Calculated properties

formula; symmetry; functional; remark; result
TiCaGe3; P63/mmc, #194; DFT-r2SCAN; -; "elastic constant (C11) 155 GPa; elastic constant (C12) 68.2 GPa; elastic constant (C13) 45.8 GPa; elastic constant (C33) 120 GPa; elastic constant (C44) 41.1 GPa"
In3Ca7N2; Cmmm, #65; DFT-r2SCAN; -; "elastic constant (C44) 41.4 GPa; elastic constant (C55) 44.8 GPa; elastic constant (C66) 41.7 GPa"
Au6Ca5Sr; Cmmm, #65; DFT-r2SCAN; -; "elastic constant (C11) 82.8 GPa; elastic constant (C12) 35.9 GPa; elastic constant (C13) 40.8 GPa; elastic constant (C22) 83.0 GPa; elastic constant (C23) 39.9 GPa; elastic constant (C33) 80.2 GPa"
Cr2BaO4; Pmmn, #59; r²SCAN+U; -; "elastic constant (C44) 35.7 GPa; elastic constant (C55) 84.5 GPa; elastic constant (C66) 15.2 GPa"
Ca2TiO9P2; Cc, #9; DFT-r2SCAN; -; elastic constant (C46) 7.3 GPa
C6H8MnN10O2; Aea2, #41; r²SCAN+rVV10; -; "elastic constant (C44) 8.1 GPa; elastic constant (C55) 27.7 GPa; elastic constant (C66) 16.7 GPa"
ZnRhMg; Imma, #74; DFT-r2SCAN; -; "elastic constant (C44) 75.0 GPa; elastic constant (C55) 66.3 GPa; elastic constant (C66) 43.7 GPa"
KH2PO3S; Cm, #8; DFT-r2SCAN; -; elastic constant (C46) -1.9 GPa
PdO2; R-3m, #166; r²SCAN+rVV10; elastically unstable; "elastic constant (C11) 275 GPa; elastic constant (C12) 73.9 GPa; elastic constant (C13) 12.2 GPa; elastic constant (C33) 33.3 GPa; elastic constant (C44) -7.8 GPa; elastic constant (C14) 1.9 GPa"
VPd6Au; P4/mmm; DFT-r2SCAN; -; "elastic constant (C11) 219 GPa; elastic constant (C12) 172 GPa; elastic constant (C13) 158 GPa; elastic constant (C33) 223 GPa; elastic constant (C44) 83.1 GPa; elastic constant (C66) 100 GPa"
Ca2RhAg; P4/mmm; DFT-r2SCAN; -; "elastic constant (C11) 92.4 GPa; elastic constant (C12) 34.7 GPa; elastic constant (C13) 39.0 GPa; elastic constant (C33) 77.2 GPa; elastic constant (C44) 30.1 GPa; elastic constant (C66) 23.5 GPa"
ScNb3P6O24; R3, #146; DFT-r2SCAN; -; "elastic constant (C11) 147 GPa; elastic constant (C12) 40.4 GPa; elastic constant (C13) 49.0 GPa; elastic constant (C33) 63.9 GPa; elastic constant (C44) 51.0 GPa; elastic constant (C14) -12.2 GPa"